First-principles data

crystal  space group  method  result
AsGa3N3Sb  Cm, no. 8  PBEsol  cell volume 240.6 Å³; number of atoms in the cell 16
Ba4O3H2  Cmce  r²SCAN  cell volume 757.4 Å³; number of atoms in the cell 36
YSn3  P4/mmm  LDA  cell volume (4 atoms) 97.29 Å³
BiNb2O6  C2/m, no. 12  r²SCAN  cell volume 256.0 Å³; number of formula units Z 2
PuS2  P-3m1, no. 164  r²SCAN+rVV10  cell volume 80.01 Å³; number of formula units Z 1
Ag2CPb2Te  P-6m2, no. 187  PBEsol  cell volume (Z = 1) 138.6 Å³
CCuSr  P-3m1, no. 164  r²SCAN  cell volume 396.4 Å³; number of atoms in the cell 18; volume per atom 22.02 Å³
ScSe2Te2Y  P21/c, no. 14  r²SCAN  cell volume (Z = 4) 670.1 Å³
Br3Sb  P63, no. 173  AM05  cell volume (Z = 2) 338.1 Å³; volume per atom 42.26 Å³
NbVAu2Al2  C2/m  r²SCAN+D3(BJ)-ATM  cell volume (Z = 2) 192.3 Å³; volume per atom 16.03 Å³
Ba2Ir2Sn2B  C2/m  r²SCAN  cell volume 367.2 Å³; number of atoms in the cell 14
CdPRaSe2Sm  Cmcm, no. 63  r²SCAN+rVV10  cell volume (24 atoms) 680.2 Å³